Calculated properties

NiAs-type SnAu was studied in GAM, where its cell volume V equals 103.7 Å³ and its number of atoms in the cell equals 4.